First-principles data

bilayer with PbI2 on top of PtTe2 by r2SCAN+rVV10 with HSE06 band edges (remark: this method failed a lab check: barrier for holes) -> valence band offset ΔE_v (positive if lower in PbI2) 2.24 eV
bilayer with PtSSe on top of PtSe2 by r2SCAN+rVV10 with HSE06 band edges (remark: this method failed a lab check: barrier for holes) -> valence band offset ΔE_v (positive if lower in PtSSe) 0.163 eV
bilayer with PtSSe on top of HfSe2 by r2SCAN+rVV10 with HSE06 band edges (remark: this method failed a lab check: barrier for holes) -> valence band offset ΔE_v (positive if lower in PtSSe) 0.151 eV
bilayer with PtSSe on top of WTeS by r2SCAN+rVV10 with HSE06 band edges (remark: this method failed a lab check: barrier for holes) -> valence band offset ΔE_v (positive if lower in PtSSe) 0.030 eV
bilayer with SnSe2 on top of GeS by r2SCAN+rVV10 with HSE06 band edges (remark: this method failed a lab check: barrier for holes) -> valence band offset ΔE_v (positive if lower in SnSe2) 0.849 eV
bilayer with ZrSSe on top of MoxW1−xSe2 (x = 0.25) by r2SCAN+rVV10 with HSE06 band edges (remark: this method failed a lab check: barrier for holes) -> valence band offset ΔE_v (positive if lower in ZrSSe) 0.927 eV
bilayer with PtTeS on top of phosphorene by r2SCAN+rVV10 with HSE06 band edges (remark: unreliable, as it has next to no gap; this method failed a lab check: barrier for holes) -> valence band offset ΔE_v (positive if lower in PtTeS) 0.828 eV
bilayer with MoS2 on top of MoTe2 by r2SCAN+rVV10 with HSE06 band edges (remark: this method failed a lab check: barrier for holes) -> valence band offset ΔE_v (positive if lower in MoS2) 1.097 eV
bilayer with MoSeTe on top of ZrSeS by r2SCAN+rVV10 with HSE06 band edges (remark: unreliable, as it has next to no gap; this method failed a lab check: barrier for holes) -> valence band offset ΔE_v (positive if lower in MoSeTe) -1.103 eV
bilayer with PtTeSe on top of SiH by r2SCAN+rVV10 with HSE06 band edges (remark: this method failed a lab check: barrier for holes) -> valence band offset ΔE_v (positive if lower in PtTeSe) 0.094 eV